We ran LAK on Ga₅IrLa (P4/mmm) (remark: doubtful: it includes the strain energy of another functional's geometry) and found that its formation energy from the elements is -0.59 eV/atom.

We ran optB88-vdW on neutral v_{Se} (site 2 of 2) in Cr₂NiAg₂Se₆ (C2/m) (33-atom supercell) and found that its electronic density of states near the Fermi level (within about 0.4 eV) is 0.379 states/eV per atom, its spin polarisation in the vicinity of the Fermi level is -2.30 %, its total magnetic moment per cell is 0.181 Bohr magnetons and its largest atomic spin magnetic moment is 2.927 Bohr magnetons.

We ran DFT (r2SCAN) on ZnSr₄ (I4/m) and found that its 3d orbital population per Zn atom (occupied states) is 10 and its occupied Zn 3d band center relative to the Fermi level is -7.05 eV.

We ran DFT (r2SCAN) on CrLaSe₃ (Pnma) and found that its rms vibrational amplitude of lanthanum along a single axis at T = 298 K is 0.088 Å, its rms vibrational amplitude of chromium along a single axis at T = 298 K is 0.079 Å and its rms vibrational amplitude of selenium along a single axis at T = 298 K is 0.083 Å.

We ran DFT (r2SCAN) on beta-SnB₄O₇ (300 K) and found that its frequency at 50% cumulative lattice thermal conductivity is 200 cm^-1 and its frequency at 90% cumulative lattice thermal conductivity is 498 cm^-1.

We ran DFT (r2SCAN) on AlNi₆Nb (P6̄m2) and found that its elastic constant C11 is 360 GPa, its elastic constant C12 is 164 GPa, its elastic constant C13 is 126 GPa, its elastic constant C33 is 407 GPa and its elastic constant C44 is 65.2 GPa.

When 2H-NbS2 (P63/mmc) is calculated with r2SCAN+rVV10, the mean net atomic charge of Nb from Bader analysis is 1.83 e and the mean net atomic charge of S from Bader analysis is -0.91 e.

When MoP (I4₁md) is calculated with DFT-PBEsol, the lowest ω_opt(Γ) (< 0 if imaginary) is 151.9 cm^-1, the ab-plane electron-phonon resistivity at 300 K is 28.57 uOhm cm, the c-axis ρe-ph at 300 K is 22.68 uOhm cm, the λe-ph is 0.539 and the electronic mean free path at T = 300 K is 4.627 nm.

When C₃H₁₀CdNO₇P (Cc) is calculated with r2SCAN+rVV10 shifted to the HSE06 gap, the lowest photon energy with direct absorption coefficient α_dir ≥ 1 μm⁻¹ is 6.74 eV, the calculated absorption onset energy minus bandgap is 0.23 eV, the lowest photon energy with direct absorption coefficient α_dir ≥ 10 μm⁻¹ is 7.09 eV, the direct optical absorption coefficient α at λ = 589 nm is 0.00 per μm and the maximum theoretical PV efficiency for a 0.5-micrometer-thick absorber (direct absorption only) is 0.0 %.

We ran r2SCAN with HSE06 band edges on Mgᵢ in Sn₂MgO₃ (Pnma) (optimal growth conditions for forming the defect) (remark: further charges may be stable) and found that its E_form at the VBM (q = +2) is 2.25 eV and its E_form at the VBM (q = 0) is 4.35 eV.

We ran DFT (r2SCAN) on ZrCuKTe₃ (Cmcm) and found that its formation energy from the elements is -0.96 eV/atom.

We ran DFT-PBEsol on Mn6NiBi2 (P-62m) (-3% biaxial strain in the (10-10) plane) and found that its electronic density of states near the Fermi level (within about 0.2 eV) is 0.631 states/eV per atom, its largest atomic spin magnetic moment is 3.298 Bohr magnetons, its elastic strain energy is 8.848 meV atom⁻¹ and its average in-plane stress (tensile positive) is -3.052 GPa.

When Al₄N₃P (Pm) is calculated with DFT-PBEsol, the formation energy from the elements is -1.02 eV/atom.

When the KNbO₃–KTaO₃ heterointerface grown on BaGeO₃(001) is calculated with a dielectric-dependent hybrid + spin-orbit coupling (remark: this method failed a lab check: barrier for electrons), the conduction band offset of KTaO₃ with respect to KNbO₃ is 0.673 eV.

When a film of InSb(110) on Li₂S(110) is calculated with r2SCAN+rVV10, the work of separation per unit area is 0.259 J/m², the shortest interatomic distance across the interface is 2.76 Å and the interface dipole is 0.418 eV.

We ran r2SCAN+rVV10 with HSE06 band edges on a ZrCl₂(0001)/TeO₂(100) junction and found that its valence band offset of ZrCl₂ with respect to TeO₂ is 2.13 eV and its conduction band offset of ZrCl₂ with respect to TeO₂ is -0.63 eV.

We ran r2SCAN+rVV10 on Os₂NBr₈ (C2/m) and found that its main component Vzz of the EFG tensor at N is -5.73 ×10²¹ V/m², its EFG asymmetry parameter η at the N site is 0.09, its absolute value of eQV_zz/h at the nitrogen nucleus is 2.83 MHz and its highest zero-field quadrupole resonance frequency of the N nuclei is 2.19 MHz.

We ran r2SCAN + spin-orbit coupling on conduction electrons in RuNiZr₂Sb₂ (I4̄2d) (remark: The undoped crystal's own electrons and holes change the coefficient by 10 μV/K or more up to 10¹⁸ per cm³ at 600 K and up to 10¹⁹ at 900 K, and the second set's often at heavier doping and lower temperature too. Those values hang on the gap, and on giving electrons and holes the same relaxation time. HSE06 gives these bands a gap of 0.83 eV) and found that its thermopower at 600 K for a doping level of 1e+18 cm⁻³ is -565 μV K⁻¹, its thermopower at 600 K for a doping level of 1e+19 cm⁻³ is -416 μV K⁻¹, its thermopower at 600 K for a doping level of 1e+20 cm⁻³ is -226 μV K⁻¹ and its thermopower at 600 K for a doping level of 1e+21 cm⁻³ is -76 μV K⁻¹.

We ran r2SCAN+U on Sr3MnNb2O9 (P-3m1) and found that its mn* parallel to the (001) plane is 0.96 m0 and its electron m* (∥ c) is 1.8 m0.

We ran r2SCAN+rVV10 on amorphous Hf64Ti36 oxide (remark: a learned potential made the glass; this method failed its lab check; its conductivities tend to be low) and found that its diffuson thermal conductivity (Allen-Feldman) at 300 K is 0.867 W/(m K) and its heat diffusivity at 300 K is 0.335 mm²/s.

When KEuI3 (Cmcm) is calculated with r2SCAN+rVV10, the μ_0M_s is 0.39 T.

We ran LAK on Ni₃Pt₂CoSi₆ (P4mm) (ε = +1% along [110], all other strain components zero) and found that its electronic density of states near the Fermi level (within about 0.4 eV) is 0.232 states/eV per atom.

When BaMoAs₂O₈ (P3̄) is calculated with r2SCAN+U, the energy separation to the next valence band of the same spin is 0.03 eV.

When SrAg3Au9 (C2/m) is calculated with DFT (r2SCAN), the maximum ρλ over the transport axes is 20.1 ×10⁻¹⁶ Ω m².

We ran DFT (r2SCAN) on Bi₂Ir₂NbSc (Pmn2₁) (600 K) and found that its force from third-order IFCs as % of that from second-order IFCs at classical thermal displacements is 20, its percent of heat-carrying phonon scattering due to four-phonon processes is 7 and its percentage contribution of tunneling to thermal conductivity is 3.

We ran DFT (r2SCAN) on Ac2PH2I (P-3m1) and found that its 6d orbital population per Ac atom (occupied states) is 1.9, its 5f orbital population per Ac atom (occupied states) is 0.4, its DOS-weighted average of E − E_VBM over occupied Ac 5f states is -1.69 eV, its 3p orbital population per P atom (occupied states) is 3.8, its DOS-weighted average of E − E_VBM over occupied P 3p states is -0.79 eV and its 1s orbital population per H atom (occupied states) is 1.1.

When AlSiTe (R3̄m) is calculated with DFT (r2SCAN), the compression modulus is 24 GPa.

We ran DFT (r2SCAN) on Bi₂Mg₃ (Ia3̄) and found that its magnetic moment is 0.00 Bohr magnetons per atom.

When neutral v_{Co} in Co₃ZrSi₂ (P6/mmm) (36-atom cell, chemical potentials of the pure elements) is calculated with MACE-MPA-0 (machine-learned potential), the formation energy E_f is 1.73 eV.

We ran DFT (r2SCAN) on Ag₂B₂SeS₃ (C2) (300 K) and found that its frequency at 50% cumulative lattice thermal conductivity is 47 cm^-1 and its frequency at 90% cumulative lattice thermal conductivity is 296 cm^-1.

We ran DFT (r2SCAN) on TlNaN (C2/m) and found that its main component Vzz of the EFG tensor at Na is -0.43 ×10²¹ V/m², its EFG asymmetry parameter η at the Na site is 0.14, its absolute value of eQV_zz/h at the sodium nucleus is 1.07 MHz, its highest zero-field quadrupole resonance frequency of the Na nuclei is 0.536 MHz, its main component Vzz of the EFG tensor at Tl is -16.7 ×10²¹ V/m² and its EFG asymmetry parameter η at the Tl site is 0.05.

When Dion–Jacobson layered perovskite Nb₂BiRbO₇ is calculated with DFT (r2SCAN), the hole effective mass along the b axis is 5.5 m0 and the hole eff. mass (c direction) is 5.8 m0.